Calculated properties

Formula & Space group & Method & Remark & Result \\
\hline
LuNbO4 & P21, no. 4 & PW91 & - & unit cell volume (12 atoms) 143.4 Å³ \\
CoMgMn2 & F-43m, no. 216 & PBEsol & not the ground state & unit cell volume (Z = 4) 208.0 Å³; volume per atom 13.00 Å³ \\
CSnZr2 MAX phase & P63/mmc, no. 194 & r²SCAN & - & unit cell volume 144.6 Å³; number of formula units Z 2 \\
Co3CuNi4 & Cm, no. 8 & PET-OMat-S (machine-learned potential) & - & unit cell volume (16 atoms) 174.7 Å³ \\
C5H11NO2S & P21, no. 4 & r²SCAN+rVV10 & - & unit cell volume 692.0 Å³; number of formula units Z 4 \\
NSiY3 & Cmcm, no. 63 & r²SCAN & - & unit cell volume (20 atoms) 417.4 Å³ \\
GeNa6O8S & I41/amd, no. 141 & r²SCAN & - & unit cell volume (64 atoms) 934.1 Å³; volume per atom 14.59 Å³ \\
LiS2TlZn & I-4m2, no. 119 & r²SCAN & - & unit cell volume 206.6 Å³; number of atoms in the cell 10 \\
Co2O3 & Ia-3, no. 206 & SevenNet-0 (machine-learned potential) & - & unit cell volume 748.7 Å³; number of formula units Z 16 \\
Co3Mn4 & R-3, no. 148 & r²SCAN & - & unit cell volume (hexagonal axes, Z = 6) 499.4 Å³; volume per atom 11.89 Å³ \\
MgHgIn & I4mm & r²SCAN & - & unit cell volume (Z = 6) 406.6 Å³ \\
AlBF4 & I-42m & r²SCAN & doubtful: two programs disagree under PBEsol & unit cell volume 190.7 Å³; number of atoms in the cell 12 \\